{"compound": "ZrMoHfCN2", "space_group": "Cmcm", "method": "PBEsol", "remark": "doubtful: the cell and its end members may not have kept one structure", "energy of mixing from Hf2ZrCN2 and Mo2ZrCN2 in the I4/mmm structure [meV/atom]": -0.379}